{"formula": "orthorhombic ZrIr2Sn", "sg": "Cmcm, #63", "xc": "PET-OMAD-S (machine-learned potential)", "Debye temperature derived from elastic moduli [K]": 262.5}
{"formula": "monoclinic Mg2Si2AsP3", "sg": "C2, #5", "case": "As on the P site (As(P)), site 4c at 0.25 0.26 0.71, in the growth that favours it most", "xc": "r²SCAN with HSE06 band edges", "E_f(q = 0, EF = E_VBM) [eV]": 0.01}